Calculated properties

## IrHf in Cmcm, orthorhombic
r2SCAN meta-GGA results
density of states at the Fermi energy: 0.31 per eV per atom